La2NF2Br (P-6m2)
functional: DFT-PBEsol
unit cell volume: 248.0 Å³
number of formula units Z: 2

SnP (I4mm, tetragonal)
functional: PET-MAD-S 1.6 (machine-learned potential)
unit cell volume (Z = 2): 89.47 Å³
volume per atom: 22.37 Å³

PdGeI4 (I4/mcm, tetragonal)
functional: rev-vdW-DF2
conventional cell volume (24 atoms): 783.8 Å³

epsilon-FeSi
functional: vdW-DF3-opt2
unit cell volume: 86.96 Å³
number of atoms in the cell: 8

IF3 (Cmc21, orthorhombic)
functional: DFT (LDA)
remark: doubtful
unit cell volume (16 atoms): 248.9 Å³
volume per atom: 15.55 Å³

RhFeBaP2 (I-4m2, tetragonal)
functional: TPSS
volume of the unit cell (Z = 2): 187.4 Å³

CuIrRu (P4/nmm, tetragonal)
functional: PET-OMat-S (machine-learned potential)
unit-cell volume (Z = 2): 81.07 Å³

AlMn2Sb (P21, monoclinic)
functional: DFT-PBE
unit cell volume (8 atoms): 121.9 Å³

CuAl (R-3m, rhombohedral)
functional: DFT-PBEsol
cell volume (hexagonal axes, 6 atoms): 80.18 Å³

NaAuF2 (P63/mmc)
functional: DFT-PBEsol
unit cell volume (Z = 2): 102.9 Å³
volume per atom: 12.87 Å³

IrSnCoTe2S (P21, monoclinic)
functional: r2SCAN+rVV10
unit cell volume (12 atoms): 234.7 Å³

GdCs5O4 (Cmc21, orthorhombic)
functional: DFT-r2SCAN
cell volume: 1182 Å³
number of atoms in the cell: 40